According to r2SCAN+rVV10, a-Al–Y–O (25.6 at.% Al, 14.4 at.% Y and 60 at.% O) (remark: a learned potential made the glass) has a density of 3.96 g cm⁻³.
According to r2SCAN+rVV10, InSc3O6 (R-3, rhombohedral) has a density of 4.71 g cm⁻³, a decomposition energy (negative if stable) of 58 meV/atom and an atomisation energy per atom of 6.59 eV/atom.
At the r2SCAN+U level, Cu15YSr40O64 (I-4m2, tetragonal) shows a density of 5.39 g cm⁻³ and a decomposition energy (negative if stable) of 59 meV/atom.
At the r2SCAN+rVV10 level, Al2ZnGeSe6 (P21212, orthorhombic) shows a density of 4.51 g cm⁻³, a decomposition energy (negative if stable) of 15 meV/atom and an atomisation energy per atom of 3.70 eV/atom.
At the r2SCAN+rVV10 level, IrRhBa2 (R3m, rhombohedral) shows a density of 6.68 g cm⁻³.
According to r2SCAN, Nb4Tc4H (P4/mmm) has a density of 9.72 g cm⁻³, a decomposition energy (negative if stable) of 59 meV/atom, an atomisation energy per atom of 6.22 eV/atom and a total density of states (TDOS) at EF of 0.46 per eV per atom.
At the r2SCAN level, PdFe6 (P4/nmm, tetragonal) shows a density of 8.48 g cm⁻³, a decomposition energy (negative if stable) of 13 meV/atom, an atomisation energy per atom of 4.61 eV/atom and a total density of states (TDOS) at EF of 0.69 per eV per atom.